Calculated properties

compound; space group; case; functional; remark; result
Na2Te2O5; C2/c; Mg on Na's site, site 8f at 0.05 0.02 0.41, in the growth that favours it most; r2SCAN with HSE06 band edges; -; "formation energy with Fermi level at valence band top (charge +1) -1.20 eV; formation energy with Fermi level at valence band top (charge 0) 1.71 eV; formation energy with Fermi level at valence band top (charge -1) 4.80 eV"
Ga4Sb3As; I-42m; As on Ga's site, in the growth that favours it most; r2SCAN+rVV10 with HSE06 band edges; further charges may be stable; "formation energy with Fermi level at valence band top (charge +2) 1.46 eV; formation energy with Fermi level at valence band top (charge +1) 1.50 eV; formation energy with Fermi level at valence band top (charge 0) 1.91 eV"
α-La2S3; -; Ca(La), growth environment most conducive to this defect, lattice site 4c (0.14, 0.25, 0.2); r2SCAN+rVV10 with HSE06 band edges; further charges may be stable; "formation energy with Fermi level at valence band top (charge +1) 0.99 eV; formation energy with Fermi level at valence band top (charge -1) 1.73 eV"
O3SeZn; Pnma, #62; Zn(i), at the defect's most favorable μ limit; r2SCAN with HSE06 band edges; further charges may be stable; "formation energy with Fermi level at valence band top (charge +1) 2.16 eV; formation energy with Fermi level at valence band top (charge 0) 5.42 eV"
Sr2Zn2O2SeS; P3m1; N on O's site, site 1c at 2/3 1/3 0.43, in the growth that favours it most; r2SCAN with HSE06 band edges; -; "formation energy with Fermi level at valence band top (charge +1) 2.74 eV; formation energy with Fermi level at valence band top (charge 0) 3.01 eV; formation energy with Fermi level at valence band top (charge -1) 4.70 eV"
GeInTe3; R-3, #148; N(Te), at the defect's most favorable μ limit; r2SCAN+rVV10 with HSE06 band edges; further charges may be stable; "formation energy with Fermi level at valence band top (charge +1) 3.50 eV; formation energy with Fermi level at valence band top (charge -1) 3.69 eV"
PbSnTe2; R3m, #160; Te(Sn), at the defect's most favorable μ limit; r2SCAN+rVV10 with HSE06 band edges; further charges may be stable; formation energy with Fermi level at valence band top (charge 0) 0.90 eV
H-BLaO3; P21/m, #11; Tm(La), at the defect's most favorable μ limit; r2SCAN with HSE06 band edges; further charges may be stable; formation energy with Fermi level at valence band top (charge -2) 11.95 eV
O12Sc2W3; Pbcn, #60; O(i), at the defect's most favorable μ limit; r2SCAN with HSE06 band edges; further charges may be stable; "formation energy with Fermi level at valence band top (charge +2) 1.41 eV; formation energy with Fermi level at valence band top (charge +1) 1.29 eV; formation energy with Fermi level at valence band top (charge 0) 2.28 eV; formation energy with Fermi level at valence band top (charge -1) 5.45 eV; formation energy with Fermi level at valence band top (charge -2) 8.45 eV"
AsBaCaMgP; Cmc21, #36; C(As), at the defect's most favorable μ limit; r2SCAN+rVV10 with HSE06 band edges; -; "formation energy with Fermi level at valence band top (charge +1) 2.32 eV; formation energy with Fermi level at valence band top (charge 0) 2.41 eV; formation energy with Fermi level at valence band top (charge -1) 3.23 eV"
ordered CdTe0.5Se0.5; I-42d, #122; In(Cd), at the defect's most favorable μ limit; r2SCAN+rVV10 with HSE06 band edges; -; "formation energy with Fermi level at valence band top (charge +1) -0.95 eV; formation energy with Fermi level at valence band top (charge 0) 0.51 eV; formation energy with Fermi level at valence band top (charge -1) 2.75 eV"
N8Si6Sr; Imm2, #44; C(N), defect at 4d (0, 0.32, 0.14), synthesis conditions under which it forms most readily; r2SCAN with HSE06 band edges; -; "formation energy with Fermi level at valence band top (charge +1) 1.53 eV; formation energy with Fermi level at valence band top (charge 0) 2.02 eV; formation energy with Fermi level at valence band top (charge -1) 3.67 eV"
Cd2HgMgS4; I-42m, #121; V(Cd), at the defect's most favorable μ limit; r2SCAN+rVV10 with HSE06 band edges; -; "formation energy with Fermi level at valence band top (charge +4) 0.95 eV; formation energy with Fermi level at valence band top (charge +3) 0.93 eV; formation energy with Fermi level at valence band top (charge +2) 0.99 eV; formation energy with Fermi level at valence band top (charge +1) 2.12 eV; formation energy with Fermi level at valence band top (charge 0) 2.55 eV; formation energy with Fermi level at valence band top (charge -1) 3.37 eV"
Cs2Te3; Cmc21, #36; Sb(Te), 4a site (0, 0.28, 0.65), most favorable growth conditions for the defect; r2SCAN+rVV10 with HSE06 band edges; -; "formation energy with Fermi level at valence band top (charge +1) 0.21 eV; formation energy with Fermi level at valence band top (charge 0) 0.47 eV; formation energy with Fermi level at valence band top (charge -1) 1.55 eV"
Li6NBr3; Ibca; Mg on Li's site, site 16f at 0.18 0.14 0.69, in the growth that favours it most; r2SCAN with HSE06 band edges; -; formation energy with Fermi level at valence band top (charge +1) -0.92 eV
chalcopyrite P2SiZn; -; V(P), at the defect's most favorable μ limit; r2SCAN with HSE06 band edges; -; formation energy with Fermi level at valence band top (charge -3) 8.27 eV